First-principles data

formula, space group, method, entropy of lattice vibrations at 50 K [J/(mol K)], entropy of lattice vibrations at 100 K [J/(mol K)], entropy of lattice vibrations at 200 K [J/(mol K)], entropy of lattice vibrations at 298 K [J/(mol K)], entropy of lattice vibrations at 600 K [J/(mol K)], entropy of lattice vibrations at 1000 K [J/(mol K)]
Al2Ca3O18Se6, R-3c, r²SCAN, 35, 139, 362, 554, 977, 1328
AgCr4GaSe8, F-43m, r²SCAN, 46, 151, 335, 461, 696, 872
CuSiTi, Pnma, r²SCAN, 3.3, 17.1, 48.6, 73.5, 122.1, 159.6
Mn2S4Sr, Fdd2, r²SCAN, 21.0, 67.2, 151.9, 212.8, 329.0, 417.2
O5PW, P212121, r²SCAN+U, 8.4, 28.7, 75.6, 116.2, 211.4, 292.6
MoO4Ta, I41md, r²SCAN+U, 7.2, 28.2, 76.2, 117.6, 207.6, 280.2
FeGaO4Zn, Imma, r²SCAN+U, 4.9, 25.2, 77.0, 124.6, 229.6, 315.0
CaGa2S4 (calcium gallium sulfide), Cccm, r²SCAN, 18.9, 63.0, 144.2, 203.7, 318.5, 406.7
Ag3Cr(NH3)6(CN)6·2H2O, P-1, r²SCAN+rVV10, 106, 262, 547, 773, 1251, 1679
eta-Nb3Fe3N, Fd-3m, r²SCAN, 8.4, 44.8, 120.4, 177.8, 291.2, 378.0
AgHfO5P, C2/c, r²SCAN, 26.4, 63.2, 128.0, 180.0, 292.8, 387.2
Ca3O8Ta2, C2/c, r²SCAN, 21, 70, 177, 266, 463, 620
Al10Ba3GeO20, C2/m, r²SCAN, 34, 126, 343, 544, 1020, 1421
AgMgNiF6, C2/c, r²SCAN+U, 15.3, 54.9, 141.3, 211.5, 354.6, 466.2
HoRbSe2, R-3m, r²SCAN+rVV10, 25.6, 70.0, 130.8, 168.8, 237.6, 288.4
BaCu2O3, Cmmm, r²SCAN, 13.2, 45.0, 105.6, 153.0, 247.8, 322.2